BLaRh₃Sn (Cmcm) was studied in DFT-r2SCAN, where its D(E_F) with spin-orbit interaction equals 0.36 per eV per atom.